TiVO4 (P212121)
functional: r2SCAN
cell volume: 251.2 Å³
number of atoms in the cell: 24
volume per atom: 10.47 Å³

Ag4TiTe3S (Cm)
functional: HSE06
cell volume (18 atoms): 504.2 Å³
volume per atom: 28.01 Å³

cesium lithium copper telluride Cs₈Li₅Cu₃Te₈ (No. 115)
functional: HSE06+D3
cell volume: 737.0 Å³
number of atoms in the cell: 24

K2PbUSe4 (P2/m)
functional: r2SCAN+rVV10
cell volume: 243.5 Å³
number of atoms in the cell: 8

GeSn₃O₈ (No. 143)
functional: PBEsol
cell volume: 264.7 Å³
number of formula units Z: 1

Cs₃Bi₂ intermetallic (No. 15)
functional: PBEsol
cell volume (Z = 4): 993.1 Å³

YAl (Cmcm)
functional: PBEsol
cell volume (8 atoms): 191.1 Å³
volume per atom: 23.89 Å³

VGa₃ intermetallic (No. 139)
functional: SevenNet-0 (machine-learned potential)
cell volume: 119.4 Å³
number of atoms in the cell: 8
volume per atom: 14.92 Å³

BaMg₃Ag intermetallic (No. 194)
functional: r2SCAN
cell volume (Z = 2): 283.1 Å³
volume per atom: 28.31 Å³

Ag4CuAl5 (P4/mmm)
functional: r2SCAN
cell volume: 157.6 Å³
number of formula units Z: 1
volume per atom: 15.76 Å³

Hg7In (Fm-3m)
functional: PBEsol
cell volume (Z = 4): 755.9 Å³

cubic silicon diphosphide
functional: PBE0
cell volume (12 atoms): 184.1 Å³
volume per atom: 15.34 Å³

Sc₂BiAsO₆ (No. 160)
functional: r2SCAN+D3(BJ)
cell volume (hexagonal axes, Z = 3): 435.1 Å³

potassium hafnium nitride KHf₂N₃ (No. 139)
functional: r2SCAN
cell volume: 183.6 Å³
number of atoms in the cell: 12

YPtGa₃ intermetallic (No. 107)
functional: r2SCAN
cell volume (10 atoms): 187.5 Å³

barium calcium selenide BaCa₃Se₄ (No. 123)
functional: MACE-MPA-0 (machine-learned potential)
cell volume (8 atoms): 238.3 Å³

Ti2AlO (P63/mmc)
functional: WC
cell volume: 102.0 Å³
number of atoms in the cell: 8
volume per atom: 12.76 Å³

cesium gold bromide Cs₅AuBr₄ (No. 139)
functional: PET-OMat-S (machine-learned potential)
cell volume (20 atoms): 1015 Å³

YMgNi intermetallic (No. 189)
functional: r2SCAN
cell volume (Z = 3): 180.3 Å³

antimony arsenide (No. 160)
functional: r2SCAN+rVV10
cell volume (hexagonal axes): 155.2 Å³
number of formula units Z: 3

manganese niobate (No. 60)
functional: r2SCANh
cell volume (Z = 4): 420.5 Å³

C16H4F6P2Se2 (P-1)
functional: r2SCAN+D3(BJ)
cell volume: 380.2 Å³
number of atoms in the cell: 30

silver thallium aluminum fluoride AgTl₂AlF₆ (No. 225)
functional: rMS-RPBEl
cell volume: 664.3 Å³
number of formula units Z: 4

Sn₂HfGe₃Si₂O₁₆ (No. 25)
functional: MACE-MPA-0 (machine-learned potential)
cell volume (24 atoms): 247.8 Å³

Rb₃K₃OS₂ (No. 42)
functional: BEEF-vdW
cell volume: 1136 Å³
number of atoms in the cell: 36

barium hexafluorotitanate (No. 166)
functional: PET-OMAD-S (machine-learned potential)
cell volume (hexagonal axes, Z = 3): 340.5 Å³

Sc3MgAg4 (Im-3m)
functional: r2SCAN
cell volume (Z = 2): 312.2 Å³

K3B6O10Cl (R3m)
functional: LDA
cell volume (hexagonal axes, Z = 3): 743.4 Å³

Mg4Sn3GeSb8 (P1)
functional: PET-OMAD-S (machine-learned potential)
cell volume (16 atoms): 535.6 Å³

lithium copper tungsten selenide LiCuWSe₄ (No. 23)
functional: r2SCAN+D4
cell volume: 360.2 Å³
number of formula units Z: 2

platinum aluminum tantalum oxide Pt₂AlTaO₈ (No. 44)
functional: r2SCAN
cell volume: 254.4 Å³
number of formula units Z: 2

palladium selenite (No. 11)
functional: r2SCAN+rVV10
cell volume: 150.1 Å³
number of formula units Z: 2
volume per atom: 15.01 Å³